Calculated properties

GGA-PBEsol predicts that Mo3NbTaTi (#35) has a lowest zone-centre optic mode frequency (negative when imaginary) of 57.20 1/cm, a λ of 0.552 and a mean free path le of conduction electrons at 300 K of 6.448 nm.
GGA-PBEsol predicts that ordered Mg0.5Zn0.5Se0.5Te0.5 (#160) (+1.6% equibiaxial strain in (0001)) has a lowest zone-centre optic mode frequency (negative when imaginary) of 47.89 1/cm.
r2SCAN meta-GGA predicts that Ag3O4Ru (#91) has a mean Bader effective charge QB of Ag of 0.64 e, a mean Bader effective charge QB of Ru of 2.07 e and a mean Bader effective charge QB of O of -1.00 e.
AM05 predicts that Cu4SnGeS6 (Cm) has a V/N of 19.1 Å3/atom.
PBEsol+DMFT predicts that F3Pd (#167) has a largest screened d-shell local moment in the paramagnetic phase of 0.580 μ_B, a largest equal-time local magnetic moment of any d shell of 1.234 μ_B and a quasiparticle mass enhancement of 2.275.
r2SCAN+rVV10 gives Im-3m Na(100) on Pm-3m ScPd3(100) a work of separation of 1.51 J/m², a shortest nearest-neighbor distance across the interface of 2.72 angstrom and a Φ(Na) − Φ(ScPd3) of -2.10 eV.
HSE06 hybrid DFT predicts that Be17Mo2 (#194) has a bulk modulus K at the HSE06 level of 153 GPa, a HSE06 shear modulus G of 165 GPa and an E (HSE06) of 365 GPa.
r2SCAN meta-GGA predicts that CuPd6Sc (#225) has a mean Bader effective charge QB of Sc of 1.66 e, a mean Bader effective charge QB of Pd of -0.33 e and a mean Bader effective charge QB of Cu of 0.32 e.
r2SCAN+rVV10 gives cubic LaPd3(110)/γ-Sr2GeSe4(010) a shortest nearest-neighbor distance across the interface of 2.38 angstrom and an interfacial dipole of 0.228 eV.
r2SCAN meta-GGA predicts that Lu2O7Si2 (#14) has a Fröhlich polaron constant α of conduction electrons of 2.11, an e⁻ polaron binding energy of 148 meV, an e⁻ polaron eff. mass of 0.71 mₑ and a mean polar LO phonon energy of 68 meV.
r2SCAN meta-GGA predicts that CP2Ti6 (#189) has an average Bader volume of Ti of 11.1 Å3, an average Bader volume of C of 13.8 Å3 and an average Bader volume of P of 20.8 Å3.
PET-OMAD-S+D3(BJ) (machine-learned potential) gives AgS4YZr (#74) a lowest zone-centre optic mode frequency (negative when imaginary) of 40.40 1/cm, a direction-averaged lattice contribution to the thermal conductivity at 300 K of 1.634 W/m·K and an average κL at 300 K (isotopically pure) of 1.639 W/m·K.
r2SCAN meta-GGA gives Nd2O6W (#19) a ΔHf of -3.22 eV/atom. When Nd2O6W (C2/c) is measured, the formation enthalpy is -2831 kJ/mol.
r2SCAN+U predicts that CrF6NiTl2 (#139) has a magnetic moment of 0.00 μ_B/atom.
GGA-PBEsol predicts that CoRuZr4 (#97) has a reflectance at 589 nm of 59.67 %, an index of refraction at 589 nm of 3.560, an index of refraction at 193 nm of 1.038 and a k at 193 nm of 2.352.
r2SCAN+rVV10 gives BaLa2S4 (#62) a C44 of 37.4 GPa, a C55 of 25.8 GPa and a C66 of 32.5 GPa.